{"formula": "Sr2Cu2CoO2S2", "sg": "I4/mmm", "case": "(105) surface", "xc": "HSE06, as a correction to r²SCAN+rVV10", "remark": "about 0.5 eV less on a face of like energy", "surface ionization energy I from DFT-HSE06 [eV]": 4.56, "surface HSE06 electron affinity [eV]": 1.83}
{"formula": "Mn3(AsO4)2 (manganese(II) arsenate)", "sg": "P2_1/c", "case": "at 300 kelvin", "xc": "r²SCAN+U", "κ_ph [W/(m K)]": 1.4, "κ_L (isotopically pure) [W/(m K)]": 1.4, "κ_ph with boundary scattering for 100 nm grains [W/(m K)]": 1.3, "thermal diffusivity due to phonons [mm²/s]": 0.57, "volumetric heat capacity at constant volume [MJ/(m³ K)]": 2.39, "heat-capacity-weighted phonon–phonon linewidth in per cent of frequency": 5.9}
{"formula": "SrZn2N2", "sg": "P-3m1", "xc": "r2SCAN meta-GGA", "specific isochoric heat capacity c_v at T = 298 K [J g⁻¹ K⁻¹]": 0.433}
{"formula": "RbPtIrO6", "sg": "P312", "xc": "HSE06 hybrid DFT", "computed electronic band gap [eV]": 0.9}
{"formula": "γ-TaNO", "xc": "r2SCAN meta-GGA", "remark": "doubtful", "electron band mass [mₑ]": 1.19}
{"formula": "BaZn2V2O8 (10-10) surface", "sg": "P-3", "case": "terminated by half a plane of Ba, with O beneath", "xc": "r2SCAN meta-GGA", "surface energy [J/m^2]": 0.7}
{"formula": "CoSc7Br12", "sg": "R-3", "xc": "r²SCAN + spin-orbit coupling", "remark": "The undoped crystal's own electrons and holes change the coefficient by 10 μV/K or more up to 10¹⁹ per cm³ at 300 K, up to 10²¹ at 600 K and up to 10²¹ at 900 K, and the second set's often at heavier doping and lower temperature too. Those values hang on the gap, and on giving electrons and holes the same relaxation time. r2SCAN usually makes a gap too narrow. HSE06 gives these bands a gap of 0.64 eV", "300 K thermoelectric power (TEP) without doping [μV/K]": 217, "600 K thermoelectric power (TEP) without doping [μV/K]": 157, "900 K thermoelectric power (TEP) without doping [μV/K]": 129}
{"formula": "Pd8BiSb2", "sg": "P-1", "xc": "r2SCAN meta-GGA", "Pd 4d PDOS per atom integrated over occupied states": 9.4, "barycentre of the filled part of the Pd 4d band referenced to the Fermi energy [eV]": -2.89, "Bi 6s PDOS per atom integrated over occupied states": 1.7, "barycentre of the filled part of the Bi 6s band referenced to the Fermi energy [eV]": -11.33, "Bi 6p PDOS per atom integrated over occupied states": 3.1, "barycentre of the filled part of the Bi 6p band referenced to the Fermi energy [eV]": -3.93}
{"formula": "In2MoO4(TeO3)2", "sg": "P21/c", "xc": "r²SCAN+rVV10 with HSE06 band edges", "Fermi-level limit for hole doping measured upward from the top of the valence band [eV]": 1.54, "n-type doping limit (E_CBM − E_F) [eV]": 0.77}
{"formula": "Ta12CrAl5C6", "sg": "P-62m", "xc": "DFT (PBEsol)", "mean atomic volume [Å^3/atom]": 14}
{"formula": "Au2RuF8", "sg": "P-1", "xc": "r²SCAN+rVV10", "maximum integrated spin magnetization within an atomic sphere [Bohr magnetons]": 1.44}
{"formula": "La6MgSn2S14", "sg": "P3", "case": "p-type carriers", "xc": "r²SCAN + spin-orbit coupling", "Seebeck coefficient S at T = 900 K and doping concentration 1e+18 cm⁻³ [μV/K]": 684, "Seebeck coefficient S at T = 900 K and doping concentration 1e+19 cm⁻³ [μV/K]": 487, "Seebeck coefficient S at T = 900 K and doping concentration 1e+20 cm⁻³ [μV/K]": 294, "Seebeck coefficient S at T = 900 K and doping concentration 1e+21 cm⁻³ [μV/K]": 131}
{"formula": "BaAgAs", "sg": "P-6m2", "xc": "r²SCAN+rVV10 and r²SCAN", "average electronic dielectric constant": 12.65}
{"formula": "Na3As (sodium arsenide)", "sg": "P6_3/mmc", "case": "Pr replacing Na (Pr(Na)), defect at 4f (1/3, 2/3, 0.58), optimal synthesis conditions for its formation", "xc": "r²SCAN with HSE06 band edges", "remark": "further charges may be stable", "defect formation energy at mid-gap [eV]": -0.33}
{"formula": "HfS1.259Se0.741", "sg": "P-3m1", "case": "chemically disordered alloy", "xc": "r²SCAN+rVV10", "heat of formation [eV per atom]": -1.7}
{"formula": "Ag8In3", "sg": "C2/m", "xc": "r²SCAN+D3(BJ)-ATM", "computed electronic band gap [eV]": 0.0}